First-principles data

| formula | space group | lab value | functional | remark | frequency of the q = 0 transverse optical mode [1/cm] |
|---|---|---|---|---|---|
| xenotime-type ScPO4 | - | - | LDA | the highest polar mode's | 1077 |
| rock salt RbF | #225 | zone-centre TO phonon = 154 cm⁻¹ (table mostly at 300 K) | revTPSS | - | 135 |
| O3-LiCoO2 | - | - | r2SCAN+U | the highest polar mode's | 616 |
| fluorite-type SrCl2 | - | zone-centre TO phonon = 148 cm⁻¹ (fluorite, 298 K) | PBE | - | 126 |
| marshite (CuI) | - | zone-centre TO phonon = 16.6 meV (zincblende, 4 K) | PET-MAD, harmonic, on a structure that the potential relaxed and DFT didn't | - | 135 |